First-principles data

a-SiO2-Al2O3-B2O3 (18.4 mol% Al2O3 and 13.2 mol% B2O3, balance SiO2) was studied in r²SCAN+rVV10 (remark: a learned potential made the glass), where its electronic dielectric constant equals 2.31 and its static dielectric constant equals 4.91.
Ba2IrO4 (I4/mmm, No. 139) ((110) in-plane biaxial strain of -1%) was studied in r²SCAN (remark: without LO-TO splitting), where its highest zone-center phonon equals 561 cm-1.
Within r²SCAN, Ag2NiCu (P4/mmm) is found to have a density of states within about 0.2 eV of the Fermi level of 0.524 states/eV per atom, a mean Fermi velocity of 5.589 10⁵ m/s, a Drude plasma energy (mean over directions) of 6.142 eV, a Drude plasma energy (in the basal plane) of 6.153 eV, a Drude plasma energy (along c) of 6.122 eV and a resistivity times mean free path, ρλ (mean over directions) of 8.800 10⁻¹⁶ Ω m².
Within r²SCAN, BaCaMg2Ge2 (P-3m1, No. 164) is found to have a mean Bader charge (Ba) of 1.24 e, a mean Bader charge (Ca) of 1.28 e, a mean Bader charge (Mg) of 1.42 e and a mean Bader charge (Ge) of -2.67 e.
A barium monovacancy (V_{Ba}) in Ba5Si2N6 (P2_12_12_1, No. 19) (4a site at (0.17, 0.74, 0.23)) was studied in r²SCAN with HSE06 band edges, where its transition level above valence band (-1/-2) equals 0.93 eV and its transition level below conduction band (-1/-2) equals 1.54 eV.
Within PBEsol, Sr2Au4ZnGaIn2 (C222, No. 21) is found to have an elastic Debye temperature of 139.0 K.
Within r²SCAN+U, MgTi3O6 (R-3, No. 148) is found to have an electron density of states mass of 12 m_e, an effective density of conduction states at 300 K of 1.1e+21 per cm³, a distance to the next conduction band of its spin of 0.01 eV, a hole mass of 13 m_e, a hole density of states mass of 19 m_e and an effective density of valence states at 300 K of 2.1e+21 per cm³.
Within r²SCAN, La5Pb3Sb (P6_3/mcm, No. 193) is found to have an interband ε2 (3 eV) of 12 and an interband ε2 (5 eV) of 7.8.
LiBiI4 (P2/m, No. 10) was studied in r²SCAN shifted to the HSE06 gap + spin-orbit coupling, where its refractive index at long wavelengths equals 2.59, its electronic permittivity equals 6.71, its refractive index at 589 nm equals 3.24, its birefringence at long wavelengths equals 0.145, its birefringence at 589 nm equals 0.362 and its onset of direct absorption at 1 per μm equals 1.84 eV.
C8H7KO2S (P21/c) was studied in r²SCAN+rVV10, where its nearest neighbours (H–C) equals 1.08 Å, its nearest neighbours (C–O) equals 1.24 Å, its nearest neighbours (C–C) equals 1.39 Å, its nearest neighbours (C–S) equals 1.72 Å and its nearest neighbours (K–O) equals 2.67 Å.
Within r²SCAN+rVV10, perovskite YScO3(100)/orthorhombic InS(100) is found to have a work of separation of 0.574 J/m², a shortest distance across of 2.22 Å and an interface dipole of -1.27 eV.
Free holes in double perovskite Ca3TeO6 was studied in HSE06 + spin-orbit coupling, where its Seebeck coefficient at 300 K (doping 1e+18 per cm³) equals 772 μV/K, its Seebeck coefficient at 300 K (doping 1e+19 per cm³) equals 573 μV/K, its Seebeck coefficient at 300 K (doping 1e+20 per cm³) equals 376 μV/K and its Seebeck coefficient at 300 K (doping 1e+21 per cm³) equals 185 μV/K.